Computed values

We ran r2SCAN+rVV10 on CaBi3O4Br3 (#107) and found that its n(Bi 6s) per atom summed over filled states is 1.8, its Bi 6s-band center vs. VBM (occupied states) is -9.15 eV, its n(Bi 6p) per atom summed over filled states is 1.5, its Bi 6p-band center vs. VBM (occupied states) is -4.09 eV, its n(O 2p) per atom summed over filled states is 5.0 and its O 2p-band center vs. VBM (occupied states) is -2.89 eV.

When Nb2Ni3Ge (#194) is calculated with DFT-r2SCAN, the elastic stiffness C11 is 361 GPa, the elastic stiffness C12 is 124 GPa, the elastic stiffness C13 is 146 GPa, the elastic stiffness C33 is 373 GPa and the elastic stiffness C44 is 101 GPa.

We ran r2SCAN+U on the titanium 2p3/2 core state in MgTi2O4 (#88) and found that its binding energy relative to the valence band maximum is 456.84 eV.

We ran DFT-r2SCAN on LaSiBO5 stillwellite (#144) and found that its one-dimensional r.m.s. amplitude of vibration of lanthanum atoms at 0 K is 0.033 Å, its one-dimensional r.m.s. amplitude of vibration of silicon atoms at 0 K is 0.040 Å, its one-dimensional r.m.s. amplitude of vibration of boron atoms at 0 K is 0.050 Å and its one-dimensional r.m.s. amplitude of vibration of oxygen atoms at 0 K is 0.056 Å.

We ran DFT-r2SCAN on CrPd4PtP (#123) and found that its magnetization M is 0.51 μ_B/atom.

We ran r2SCAN+U on FeSb2O4 (P42/m) and found that its me* (∥ ab) is 3.8 m0 and its electron effective mass along c is 0.98 m0.

We ran DFT-r2SCAN on Li4Ba2SrCaP4 (C2/m) (remark: doubtful) and found that its electron band mass is 0.51 m0.

We ran DFT-r2SCAN on CrRh3Pt2 (#65) and found that its formation enthalpy is -0.14 eV/atom.

We ran r2SCAN, against HSE06's band edges on a substitutional Au impurity at the Zn site in Sr2ZnS3 (#62) and found that its EA − EV is 1.06 eV and its deepest defect level measured from the nearest band edge is 1.06 eV.

When InTaSe2 (#187) is calculated with DFT-r2SCAN, the R at λ = 450 nm is 45 %, the R at λ = 550 nm is 34 %, the R at λ = 633 nm is 33 % and the R at λ = 650 nm is 34 %.

When wolframite-type magnesium molybdate (#13) is calculated with DFT-r2SCAN, the formation enthalpy is -2.48 eV/atom. Measurements on MgMoO4 (C2/m) find a formation enthalpy of -335.5 kcal/mol (298 K).

We ran r2SCAN + spin-orbit coupling on CeCr2Al20 (Fd-3m) and found that its spin-only magnetisation is 0.09 T.

When C8H17NSSi (P-1) is calculated with DFT-HSE06, the calculated smallest direct gap is 3.91 eV and the calculated E_gap with SO coupling is 3.89 eV.

When BaCu2In5 (#71) is calculated with DFT-r2SCAN, the real part of the dielectric constant at a wavelength of 633 nm is -15 and the imaginary part of the dielectric constant at a wavelength of 633 nm is 29.

We ran DFT-r2SCAN on Ca2Au2ZnIn3 (#8) and found that its worst-axis resistivity scaling figure of merit ρ0 × λ is 21.2 ×10⁻¹⁶ Ω m².

When Ba2YAg5S6 (C2/m) is calculated with r2SCAN+rVV10, the formation enthalpy is -1.25 eV/atom.